First-principles data

## Sc2TiPd3 in Cmmm
r2SCAN results
product of resistivity and electron mean free path along the least favourable axis: 19.9 ×10⁻¹⁶ Ω m²

## MnAgZn2 in Fm-3m
r2SCAN results
plasma frequency ωp: 7.41 eV
root-mean-square Fermi velocity: 9.79 ×10⁵ m/s
ρλ: 9.84 ×10⁻¹⁶ Ω m²
degree of spin polarization of the current: 58 %

## ZrBr (zirconium(I) bromide) in R-3m, n-type conduction
r2SCAN with spin–orbit coupling results
remark: The undoped crystal's own electrons and holes change the coefficient by 10 μV/K or more up to 10²¹ per cm³ at 300 K, up to 10²¹ at 600 K and up to 10²¹ at 900 K, and the second set's often at heavier doping and lower temperature too. Those values, of which some even have their sign reversed, hang on the gap, and on giving electrons and holes the same relaxation time. r2SCAN usually makes a gap too narrow. HSE06 gives these bands a gap of 0.13 eV
Seebeck coefficient (1e+18 cm⁻³ doping, 600 K): -11 μV K⁻¹
Seebeck coefficient (1e+19 cm⁻³ doping, 600 K): -14 μV K⁻¹
Seebeck coefficient (1e+20 cm⁻³ doping, 600 K): -40 μV K⁻¹
Seebeck coefficient (1e+21 cm⁻³ doping, 600 K): -150 μV K⁻¹

## PtN2S2 in C2/m, C on N's site, in equilibrium with the phases into which the crystal would decompose
r2SCAN+rVV10 with HSE06 band edges results
formation energy at the VBM for charge state +1: 1.49 eV
formation energy at the VBM for charge state 0: 2.98 eV
formation energy at the VBM for charge state -1: 4.93 eV

## Ru5Ir7 in Cm
r2SCAN results
Fermi-level DOS projected onto Ru 4d orbitals (per eV per Ru atom): 1.01
Fermi-level DOS projected onto Ir 5d orbitals (per eV per Ir atom): 0.78

## K3UPu2S6 in C2/m
r2SCAN+rVV10 results
density-of-states mass of conduction electrons: 5.6 m_0
conduction-band effective DOS at 300 K: 3.3e+20 per cm³
gap to the next-higher conduction band in the same spin channel: 0.05 eV
ΔE from CBM to opposite-spin CBM: 0.79 eV
effective mass (holes): 3.8 m_0
valence-band density-of-states effective mass: 7.2 m_0

## Fe3W4N8 in C2/m
r2SCAN results
Fermi-level DOS projected onto Fe 3d orbitals (per eV per Fe atom): 0.76
Fermi-level DOS projected onto W 5d orbitals (per eV per W atom): 0.18
Fermi-level DOS projected onto N 2p orbitals (per eV per N atom): 0.11

## In4SbSe3 in I4/mmm
r2SCAN+rVV10 results
G: 27 GPa
Young modulus: 70 GPa

## V6RuRh in Cmmm
r2SCAN results
R at λ = 450 nm: 58 %
R at λ = 550 nm: 59 %
R at λ = 633 nm: 68 %
R at λ = 650 nm: 69 %

## Al2CTe in Pna21
r2SCAN, of the electrons alone, at long wavelengths results
birefringence δ: 0.122
real part of the refractive index: 2.897

## Pb3TiO6 in Cmc21, n-type conduction
HSE06 with spin–orbit coupling results
max. power factor/τ (T = 300 K): 3.3 ×10¹⁰ W/(m K² s)
max. power factor/τ (T = 600 K): 8.1 ×10¹⁰ W/(m K² s)
max. power factor/τ (T = 900 K): 11 ×10¹⁰ W/(m K² s)

## TiW in Cmmm
r2SCAN results
nearest-neighbour spacing d(W–W): 2.70 Å
shortest Ti–W bond length: 2.71 Å

## (1 0 0)-oriented SrNiSn3 surface in I4mm, top layer SrNiSn3, then SrNiSn3
r2SCAN results
electron work function: 3.82 eV

## Y2MnCoSi2 in P-4m2
r2SCAN results
Fermi-level DOS projected onto Y 4d orbitals (per eV per Y atom): 0.66
Fermi-level DOS projected onto Mn 3d orbitals (per eV per Mn atom): 0.78
Fermi-level DOS projected onto Co 3d orbitals (per eV per Co atom): 0.43
Fermi-level DOS projected onto Si 3p orbitals (per eV per Si atom): 0.14

## Au(100) grown on InSe(0001) [P-6m2]
r2SCAN+rVV10 results
shortest nearest-neighbour distance across the interface: 2.77 Å
dipole potential step across the interface: 0.61 eV

## Cs3Ta(O2)4 in I-42m, electrons
r2SCAN with spin–orbit coupling results
Seebeck coefficient (1e+18 cm⁻³ doping, 900 K): -737 μV K⁻¹
Seebeck coefficient (1e+19 cm⁻³ doping, 900 K): -539 μV K⁻¹
Seebeck coefficient (1e+20 cm⁻³ doping, 900 K): -341 μV K⁻¹
Seebeck coefficient (1e+21 cm⁻³ doping, 900 K): -153 μV K⁻¹